DFT results

According to r²SCAN, TiNbNi in Fmmm has an unscreened plasma energy of the conduction electrons of 3.03 eV, a minimum principal-axis bare plasma energy ħω_p,min of 2.72 eV, an energy of the lowest plasmon mode of 9.71 eV, a Q_LSP (−ε′/ε″) at 633 nm of 0.32, a fraction of incident sunlight absorbed by an opaque specimen of 35 % and a light transmittance τ_v of a 10 nm layer of 18 %.
At the r²SCAN level, ZrCrP (zirconium chromium phosphide) in P4/nmm, no. 129 shows an unscreened plasma energy of the conduction electrons of 2.22 eV, an energy of the lowest plasmon mode of 19.45 eV, a fraction of incident sunlight absorbed by an opaque specimen of 43 %, a light transmittance τ_v of a 10 nm layer of 22 %, a width of the hyperbolic region of 0.00 eV and an average interband dielectric loss factor ε″ over the 800–2500 nm band of 43.
According to r²SCAN, the Ba-Rh-Ga compound Ba2Rh5Ga4 in Fmmm, no. 69 has an unscreened plasma energy of the conduction electrons of 2.96 eV, a minimum principal-axis bare plasma energy ħω_p,min of 2.19 eV, an energy of the lowest plasmon mode of 12.10 eV, a Q_LSP (−ε′/ε″) at 633 nm of 0.11, a fraction of incident sunlight absorbed by an opaque specimen of 43 % and a light transmittance τ_v of a 10 nm layer of 35 %.
According to r²SCAN, Ti3Ta2NbC6 (titanium tantalum niobium carbide) in C2/m, no. 12 has an unscreened plasma energy of the conduction electrons of 5.90 eV, a minimum principal-axis bare plasma energy ħω_p,min of 5.64 eV, an energy of the lowest plasmon mode of 11.51 eV, a fraction of incident sunlight absorbed by an opaque specimen of 47 %, a light transmittance τ_v of a 10 nm layer of 45 % and a width of the hyperbolic region of 0.00 eV.
At the r²SCAN level, CaLa3Mg2 in P4/mmm shows an unscreened plasma energy of the conduction electrons of 2.17 eV, a minimum principal-axis bare plasma energy ħω_p,min of 0.94 eV, an energy of the lowest plasmon mode of 10.09 eV, a Q_LSP (−ε′/ε″) at 633 nm of 0.68, a fraction of incident sunlight absorbed by an opaque specimen of 37 % and a light transmittance τ_v of a 10 nm layer of 33 %.
According to r²SCAN, the Ta-Nb-Sn compound TaNb4Sn in C2/m, no. 12 has an unscreened plasma energy of the conduction electrons of 3.93 eV, a minimum principal-axis bare plasma energy ħω_p,min of 2.99 eV, an energy of the lowest plasmon mode of 19.99 eV, a fraction of incident sunlight absorbed by an opaque specimen of 39 %, a light transmittance τ_v of a 10 nm layer of 19 % and a width of the hyperbolic region of 0.00 eV.
At the r²SCAN level, the Y-Pt-In compound Y2PtIn8 in P4/mmm, no. 123 shows an unscreened plasma energy of the conduction electrons of 4.95 eV, a minimum principal-axis bare plasma energy ħω_p,min of 3.59 eV, an energy of the lowest plasmon mode of 12.03 eV, a Q_LSP (−ε′/ε″) at 633 nm of 0.28, a fraction of incident sunlight absorbed by an opaque specimen of 32 % and a light transmittance τ_v of a 10 nm layer of 16 %.
At the r²SCAN level, the Ca-Ag-Ga-Al compound CaAgGa2Al2 in P-3m1, no. 164 shows an unscreened plasma energy of the conduction electrons of 5.31 eV, a minimum principal-axis bare plasma energy ħω_p,min of 4.85 eV, an energy of the lowest plasmon mode of 13.10 eV, a fraction of incident sunlight absorbed by an opaque specimen of 38 %, a light transmittance τ_v of a 10 nm layer of 14 % and a width of the hyperbolic region of 0.00 eV.
At the r²SCAN+rVV10 level, Sr2LaSe3 (strontium lanthanum selenide) in P-3m1, no. 164 shows an unscreened plasma energy of the conduction electrons of 2.79 eV, a minimum principal-axis bare plasma energy ħω_p,min of 1.28 eV, an energy of the lowest plasmon mode of 1.37 eV, an interband threshold energy E_ib of 0.71 eV, a width of the transparent window on the high-energy side of the plasmon of 0.15 eV and a fraction of incident sunlight absorbed by an opaque specimen of 72 %.
At the r²SCAN level, the Ti-Nb-Pd-Al compound TiNbPdAl in P4mm, no. 99 shows an unscreened plasma energy of the conduction electrons of 3.30 eV, an energy of the lowest plasmon mode of 12.71 eV, a Q_LSP (−ε′/ε″) at 633 nm of 0.11, a fraction of incident sunlight absorbed by an opaque specimen of 40 %, a light transmittance τ_v of a 10 nm layer of 22 % and an average interband dielectric loss factor ε″ over the 800–2500 nm band of 48.
At the r²SCAN level, Y3NiAl3Sn2 in P-62m shows an unscreened plasma energy of the conduction electrons of 3.37 eV, a minimum principal-axis bare plasma energy ħω_p,min of 2.90 eV, an energy of the lowest plasmon mode of 14.32 eV, a fraction of incident sunlight absorbed by an opaque specimen of 49 %, a light transmittance τ_v of a 10 nm layer of 24 % and a width of the hyperbolic region of 0.00 eV.
According to r²SCAN, the W-Be compound WBe22 in Fd-3m, no. 227 has an unscreened plasma energy of the conduction electrons of 3.80 eV, a fraction of incident sunlight absorbed by an opaque specimen of 43 %, a light transmittance τ_v of a 10 nm layer of 18 % and an average interband dielectric loss factor ε″ over the 800–2500 nm band of 32.
At the r²SCAN level, the Nb-Rh compound NbRh3 in Pm-3m, no. 221 shows an unscreened plasma energy of the conduction electrons of 5.78 eV, an energy of the lowest plasmon mode of 9.77 eV, a fraction of incident sunlight absorbed by an opaque specimen of 35 %, a light transmittance τ_v of a 10 nm layer of 9 % and an average interband dielectric loss factor ε″ over the 800–2500 nm band of 35.
At the r²SCAN level, ZrFeRu2C (zirconium iron ruthenium carbide) in P4/mmm, no. 123 shows an unscreened plasma energy of the conduction electrons of 3.54 eV, a minimum principal-axis bare plasma energy ħω_p,min of 2.99 eV, an energy of the lowest plasmon mode of 11.74 eV, a fraction of incident sunlight absorbed by an opaque specimen of 47 %, a light transmittance τ_v of a 10 nm layer of 15 % and a width of the hyperbolic region of 0.00 eV.
At the r²SCAN level, Mg6Rh5Pd in Cmmm shows an unscreened plasma energy of the conduction electrons of 6.10 eV, a minimum principal-axis bare plasma energy ħω_p,min of 5.94 eV, an energy of the lowest plasmon mode of 15.15 eV, a Q_LSP (−ε′/ε″) at 633 nm of 0.40, a fraction of incident sunlight absorbed by an opaque specimen of 33 % and a light transmittance τ_v of a 10 nm layer of 32 %.
At the r²SCAN level, CaMg2Au4Al in R-3m shows an unscreened plasma energy of the conduction electrons of 6.04 eV, a minimum principal-axis bare plasma energy ħω_p,min of 5.65 eV, a Q_LSP (−ε′/ε″) at 633 nm of 0.76, a fraction of incident sunlight absorbed by an opaque specimen of 26 % and a light transmittance τ_v of a 10 nm layer of 23 %.